monoclinic ordered AlSeI0.5Br0.5 (Cm) by r2SCAN+rVV10 -> energy above the convex hull 21 meV per atom, cohesive energy (E_coh) 3.64 eV/atom, density 3.82 g/cm^3, formation energy per atom including spin-orbit coupling -0.992 eV/atom
rhombohedral CrIn2ScS6 (R3) by DFT (r2SCAN) -> energy above the convex hull 54 meV per atom, cohesive energy (E_coh) 4.15 eV/atom, density 4.19 g/cm^3
monoclinic PtSO4 (platinum(II) sulfate) (C2/c) by DFT (r2SCAN) -> energy above the convex hull 25 meV per atom, cohesive energy (E_coh) 4.29 eV/atom, density 5.64 g/cm^3, formation energy per atom including spin-orbit coupling -0.956 eV/atom
Y2MgIrO6 (P21/c) by DFT (r2SCAN) -> energy above the convex hull 31 meV per atom, cohesive energy (E_coh) 6.21 eV/atom, density 7.12 g/cm^3, formation energy per atom including spin-orbit coupling -2.812 eV/atom, E_coh (SOC) 6.14 eV/atom
Cs6O2BrCl (R3) by r2SCAN+rVV10 -> energy above the convex hull 73 meV per atom, cohesive energy (E_coh) 2.87 eV/atom, density 4.37 g/cm^3
KMgAsSe3 (P21/m) by r2SCAN+rVV10 -> energy above the convex hull 66 meV per atom, cohesive energy (E_coh) 3.22 eV/atom, density 3.77 g/cm^3
monoclinic PaCrSr2S6 (P21/c) by DFT (r2SCAN) -> energy above the convex hull 0.0 meV per atom, cohesive energy (E_coh) 5.00 eV/atom, density 4.62 g/cm^3, formation energy per atom including spin-orbit coupling -1.890 eV/atom
Rb5GaI6 (C2/m) by r2SCAN+rVV10 -> energy above the convex hull 49 meV per atom, cohesive energy (E_coh) 2.78 eV/atom, density 3.77 g/cm^3, formation energy per atom including spin-orbit coupling -1.442 eV/atom
tetragonal CuFrF4 (P4/mbm) by DFT (r2SCAN) -> energy above the convex hull 0.0 meV per atom, density 5.78 g/cm^3, formation energy per atom including spin-orbit coupling -2.160 eV/atom
trigonal ErTbCF2 (P3m1) by DFT (r2SCAN) (remark: 4f levels left out) -> energy above the convex hull 2 meV per atom, density 8.64 g/cm^3
C10H20Cl2N4Pd (P21/c) by r2SCAN+rVV10 -> energy above the convex hull 161 meV per atom, cohesive energy (E_coh) 4.25 eV/atom, density 1.84 g/cm^3
monoclinic ZnNa2Si3O8 (P21) by DFT (r2SCAN) -> energy above the convex hull 0.0 meV per atom, cohesive energy (E_coh) 5.53 eV/atom, density 3.04 g/cm^3; vs observed: density = 2.94 g/cm³ (monoclinic, single crystal)
TlAuI6 (P-1) by r2SCAN+rVV10 -> energy above the convex hull 14 meV per atom, cohesive energy (E_coh) 2.07 eV/atom, density 6.06 g/cm^3, formation energy per atom including spin-orbit coupling -0.181 eV/atom
C8H8B2F4 (P21/c) by r2SCAN+rVV10 -> energy above the convex hull 71 meV per atom, cohesive energy (E_coh) 5.17 eV/atom, density 1.64 g/cm^3
rhombohedral SrGeB2O6 (R-3) by DFT (r2SCAN) -> energy above the convex hull 14 meV per atom, cohesive energy (E_coh) 6.10 eV/atom, density 4.26 g/cm^3
cubic Cr4FeAgSe8 (F-43m) by DFT (r2SCAN) -> energy above the convex hull 0.0 meV per atom, cohesive energy (E_coh) 3.68 eV/atom, density 5.60 g/cm^3
orthorhombic MnCaNaO4 (Cmcm) by r2SCAN+U -> energy above the convex hull 36 meV per atom, density 3.18 g/cm^3
rhombohedral InY3Tl4S8 (R-3m) by r2SCAN+rVV10 -> energy above the convex hull 24 meV per atom, cohesive energy (E_coh) 4.56 eV/atom, density 5.96 g/cm^3, formation energy per atom including spin-orbit coupling -1.418 eV/atom
monoclinic Pu2Tl3LiS6 (C2/m) by r2SCAN+rVV10 -> energy above the convex hull 18 meV per atom, cohesive energy (E_coh) 4.15 eV/atom, density 7.15 g/cm^3, formation energy per atom including spin-orbit coupling -1.246 eV/atom
BiSbTe3 (R3m) by r2SCAN+rVV10 -> energy above the convex hull 2 meV per atom, cohesive energy (E_coh) 2.77 eV/atom, density 6.98 g/cm^3, formation energy per atom including spin-orbit coupling -0.157 eV/atom
orthorhombic Na3PuO6H2 (Fdd2) by r2SCAN+U -> energy above the convex hull 2 meV per atom, density 4.54 g/cm^3
rhombohedral AmTh3O8 (R-3m) by DFT (r2SCAN) -> energy above the convex hull 21 meV per atom, cohesive energy (E_coh) 7.47 eV/atom, density 10.36 g/cm^3, formation energy per atom including spin-orbit coupling -3.928 eV/atom
orthorhombic ScAsTe (Pnma) by DFT (r2SCAN) -> energy above the convex hull 53 meV per atom, cohesive energy (E_coh) 4.16 eV/atom, density 6.09 g/cm^3, formation energy per atom including spin-orbit coupling -1.098 eV/atom
rhombohedral NbSr3LiO6 (R-3c) by DFT (r2SCAN) -> energy above the convex hull 0.0 meV per atom, cohesive energy (E_coh) 5.78 eV/atom, density 4.92 g/cm^3
rhombohedral MgIn2S4 (magnesium indium sulfide) (R-3m) by r2SCAN+rVV10 -> energy above the convex hull 38 meV per atom, cohesive energy (E_coh) 3.79 eV/atom, density 3.83 g/cm^3; vs observed: MgIn2S4 (spinel, Fd-3m): density = 4.132 g/cm³ (X-ray density)
monoclinic SnTl4Se4 (P21/c) by r2SCAN+rVV10 -> energy above the convex hull 0.0 meV per atom, cohesive energy (E_coh) 3.12 eV/atom, density 7.54 g/cm^3, formation energy per atom including spin-orbit coupling -0.428 eV/atom; vs observed: density = 7.56 g/cm³ (monoclinic, calculated from X-ray cell, X-ray density)
trigonal AgCsSiF6 (P312) by DFT (r2SCAN) -> energy above the convex hull 27 meV per atom, cohesive energy (E_coh) 4.42 eV/atom, density 3.71 g/cm^3
orthorhombic CrMgTlF6 (Ima2) by r2SCAN+U -> energy above the convex hull 0.0 meV per atom, density 4.86 g/cm^3, formation energy per atom including spin-orbit coupling -3.080 eV/atom
Co2ZrSi (Cmcm) by DFT (r2SCAN) -> energy above the convex hull 69 meV per atom, cohesive energy (E_coh) 5.52 eV/atom, density 7.12 g/cm^3
trigonal WSnZnO6 (P-31c) by DFT (r2SCAN) -> energy above the convex hull 110 meV per atom, cohesive energy (E_coh) 5.25 eV/atom, density 7.67 g/cm^3, formation energy per atom including spin-orbit coupling -1.932 eV/atom
Cs5RuO4F2 (Amm2) by r2SCAN+rVV10 -> energy above the convex hull 56 meV per atom, cohesive energy (E_coh) 3.89 eV/atom, density 4.78 g/cm^3
trigonal ordered Ba0.5Sr0.5Fe2O4 (P-31m) by r2SCAN+U -> energy above the convex hull 0.0 meV per atom, density 4.59 g/cm^3